Simulation summary

crystal; symmetry; case; method; remark; result
Au3GaSi; #63; -; r2SCAN; -; "field gradient Vzz (Ga) -4.68 ×10²¹ V/m²; field gradient's asymmetry (Ga) 0.12; quadrupole coupling size (Ga) 19.4 MHz; highest NQR line (Ga) 9.70 MHz; field gradient Vzz (Si) 2.51 ×10²¹ V/m²; field gradient's asymmetry (Si) 0.18"
Ca6Mg2O; #225; -; HSE06; doubtful: it includes the strain energy of another functional's geometry; formation energy -0.64 eV per atom
HfV2O6; #12; (110) surface, 6.5 Å thick film; PBEsol; -; surface electron affinity 4.69 eV
TaV2B6; #191; (0001) surface, TaV2-terminated, with 6 B beneath; r2SCAN; -; work function 4.68 eV
mawsonite Cu6Fe2SnS8; -; -; r2SCAN; -; "mean phonon frequency (Cu) 120 cm-1; mean phonon frequency (Fe) 205 cm-1; mean phonon frequency (Sn) 142 cm-1; mean phonon frequency (S) 268 cm-1"
CsKCl2; #166; -; r2SCAN+rVV10; -; "mean Bader basin volume (Cs) 38.9 Å³; mean Bader basin volume (K) 22.0 Å³; mean Bader basin volume (Cl) 39.4 Å³"
CH10AlFN2O6P2; #63; O(F) defect, Δμ from equilibrium with the host's decomposition products; r2SCAN+rVV10 with HSE06 band edges; further charges may be stable; "formation energy with Fermi level at valence band top (charge 0) 3.33 eV; formation energy with Fermi level at valence band top (charge -1) 6.03 eV"
BaLaNi2P2; #164; -; r2SCAN; -; "states at the Fermi level per eV per atom of its element (Ba 5d) 0.18; states at the Fermi level per eV per atom of its element (La 5d) 0.27; states at the Fermi level per eV per atom of its element (La 4f) 0.047; states at the Fermi level per eV per atom of its element (Ni 3d) 0.45; states at the Fermi level per eV per atom of its element (P 3p) 0.26"
Ba2ZrTaS6; #14; -; HSE06 + SOC; -; "undoped conductivity over relaxation time (best conducting, 300 K) 220 ×10¹⁸ per Ω m s; undoped conductivity over relaxation time (best conducting, 600 K) 220 ×10¹⁸ per Ω m s; undoped conductivity over relaxation time (best conducting, 900 K) 220 ×10¹⁸ per Ω m s; undoped conductivity over relaxation time (second, 300 K) 220 ×10¹⁸ per Ω m s; undoped conductivity over relaxation time (second, 600 K) 220 ×10¹⁸ per Ω m s; undoped conductivity over relaxation time (second, 900 K) 210 ×10¹⁸ per Ω m s"
Mn2Ni; Pnma; -; r2SCAN; -; "density 7.21 g/cm³; energy above competing phases 42 meV/atom; cohesive energy 3.86 eV/atom; states at Fermi level 0.38 per eV per atom"
NbIr; P4/mmm; +1% uniaxial strain along [001]; PBEsol; doubtful: two programs disagree under PBEsol; "refractive index at 589 nm 4.159; extinction coefficient at 589 nm 3.358"
Au5Bi; #65; -; r2SCAN; -; "absorption of a small sphere in water (400 to 700 nm) 17 μm²/μm³; absorption of a small sphere in water (700 to 1350 nm) 3.4 μm²/μm³"